DFT results

We ran DFT-PBEsol on TaIr2 (Fd-3m) and found that its volume of the unit cell (24 atoms) is 376.8 Å³.
When ScOBr (Pmmn) is calculated with r2SCAN+rVV10+SOC, the volume of the unit cell is 120.9 Å³ and the number of formula units Z is 2.
We ran DFT-PBE on Hf3 O8 Si1 (P4̄3m, no. 215) and found that its volume of the unit cell is 126.5 Å³ and its number of atoms in the cell is 12.
We ran DFT-PBEsol on B6 In1 Ti2 (R3̄m, no. 166) and found that its volume of the unit cell (hexagonal axes, 27 atoms) is 248.8 Å³.
When Cu1 Ga1 W2 (Pmmm, no. 47) is calculated with DFT-PBEsol, the volume of the unit cell (4 atoms) is 57.24 Å³ and the volume per atom is 14.31 Å³.
When Cu2 In2 S1 Te3 (C2, no. 5) is calculated with DFT-PBEsol, the volume of the unit cell is 433.6 Å³, the number of atoms in the cell is 16 and the volume per atom is 27.10 Å³.
We ran B3LYP on Cs2 P2 Se6 Sn1 (P2₁/c, no. 14) (remark: it relaxed far from the starting structure) and found that its volume of the unit cell is 1730 Å³ and its number of formula units Z is 4.
When In3 Ir2 Pd1 (P4/mmm, no. 123) is calculated with DFT-r2SCAN, the volume of the unit cell is 101.9 Å³ and the number of atoms in the cell is 6.
When Co1 Ta1 (R3̄m, no. 166) is calculated with PET-OMat-S (machine-learned potential), the volume of the unit cell (hexagonal axes, 6 atoms) is 88.41 Å³ and the volume per atom is 14.74 Å³.
When In2 Mg3 Pt2 (R3̄m, no. 166) is calculated with DFT-r2SCAN, the volume of the unit cell (hexagonal axes, 21 atoms) is 402.5 Å³.
We ran DFT-PBE on As8 Ga5 In3 (P3m1, no. 156) and found that its volume of the unit cell is 415.5 Å³ and its number of formula units Z is 1.
We ran GFN1-xTB (tight binding) on Al4P3As (P-4m2) and found that its volume of the unit cell is 171.6 Å³, its number of formula units Z is 1 and its volume per atom is 21.45 Å³.
We ran DFT-PBEsol on Ag1 Ru1 Zn2 (P4/mmm, no. 123) and found that its volume of the unit cell (Z = 1) is 55.71 Å³.
When monoclinic indium monoselenide is calculated with MACE-MPA-0+D3(BJ) (machine-learned potential), the volume of the unit cell (Z = 4) is 211.0 Å³.
When Li1 N1 O1 Zr1 (Pmmn, no. 59) is calculated with DFT-r2SCAN, the volume of the unit cell is 87.37 Å³ and the number of formula units Z is 2.
We ran DFT-r2SCAN on Ga1 Nb8 (Fmmm, no. 69) and found that its volume of the unit cell is 638.4 Å³ and its number of atoms in the cell is 36.